DFT results

Pd1 Sc1 Sn1 Zn1 (space group F-43m) / PBEsol / lowest zone-center optical phonon frequency (negative if imaginary) 100.4 cm-1